DFT results

At the r2SCAN + spin-orbit coupling level, C24H38N6O4P2PdS4 (space group P-1) shows a spin splitting of the valence band of 0.00 meV, an α (VB spin splitting) of 0.00 eV Å, a magnitude of the conduction-band spin splitting of 0.00 meV and a spin-splitting strength α in the conduction band of 0.00 eV Å.

At the r2SCAN + spin-orbit coupling level, K2Be2O3 (space group P21/c) shows a spin splitting of the valence band of 0.00 meV, an α (VB spin splitting) of 0.00 eV Å, a magnitude of the conduction-band spin splitting of 0.00 meV and a spin-splitting strength α in the conduction band of 0.00 eV Å.

At the r2SCAN + spin-orbit coupling level, Na2CaPbCl6 (space group R3) shows a spin splitting of the valence band of 0.00 meV, a magnitude of the conduction-band spin splitting of 83 meV and a spin-splitting strength α in the conduction band of 0.37 eV Å.

According to r2SCAN + spin-orbit coupling, K2CaCl4 (space group Pbam) has a spin splitting of the valence band of 0.00 meV, an α (VB spin splitting) of 0.00 eV Å, a magnitude of the conduction-band spin splitting of 0.00 meV and a spin-splitting strength α in the conduction band of 0.00 eV Å.

At the r2SCAN + spin-orbit coupling level, RbNaIn2Br8 (space group I-4m2) shows a spin splitting of the valence band of 0.00 meV and a magnitude of the conduction-band spin splitting of 0.00 meV.

At the r2SCAN + spin-orbit coupling level, Fr2AgAuCl6 (space group I4/mmm) shows a spin splitting of the valence band of 0.00 meV, an α (VB spin splitting) of 0.00 eV Å, a magnitude of the conduction-band spin splitting of 0.00 meV and a spin-splitting strength α in the conduction band of 0.00 eV Å.

At the r2SCAN + spin-orbit coupling level, SrSnOTe (space group Pnma) shows a spin splitting of the valence band of 0.00 meV, an α (VB spin splitting) of 0.00 eV Å, a magnitude of the conduction-band spin splitting of 0.00 meV and a spin-splitting strength α in the conduction band of 0.00 eV Å.

At the r2SCAN + spin-orbit coupling level, Cs3LiF4 (space group C2/m) shows a spin splitting of the valence band of 0.00 meV, an α (VB spin splitting) of 0.00 eV Å, a magnitude of the conduction-band spin splitting of 0.00 meV and a spin-splitting strength α in the conduction band of 0.00 eV Å.

According to r2SCAN + spin-orbit coupling, indium monotelluride (InTe) (space group P-6m2) has a spin splitting of the valence band of 0.00 meV and a magnitude of the conduction-band spin splitting of 0.00 meV.

At the r2SCAN + spin-orbit coupling level, Li2SiSe3 (space group Cmc21) shows a spin splitting of the valence band of 0.00 meV and a magnitude of the conduction-band spin splitting of 13 meV.

According to r2SCAN + spin-orbit coupling, SrCeAg2F8 (space group Pmmm) has a spin splitting of the valence band of 0.00 meV, an α (VB spin splitting) of 0.00 eV Å, a magnitude of the conduction-band spin splitting of 0.00 meV and a spin-splitting strength α in the conduction band of 0.00 eV Å.

At the r2SCAN + spin-orbit coupling level, MgAtBr (space group C2/m) shows a spin splitting of the valence band of 0.00 meV, an α (VB spin splitting) of 0.00 eV Å, a magnitude of the conduction-band spin splitting of 0.00 meV and a spin-splitting strength α in the conduction band of 0.00 eV Å.